Computed values

ordered Ge0.375Si0.625 [No. 160] by HSE06 → calculated smallest valence-to-conduction band gap at the same k-point 1.458 eV
iron(III) phosphite [No. 176], at 300 K by r2SCAN+U → median vg (heat carriers, lowest-κ direction) 1.6 km s⁻¹
C15H26Br2N2Zn [No. 1] by r2SCAN+rVV10 → energy above the convex hull 91 meV/atom, E_coh per atom 4.35 eV/atom, calculated density 1.88 g/cm^3
C3 Nb1 Ta2 (001) surface [No. 63], 4.4 Å film by LDA → work function φ 3.81 eV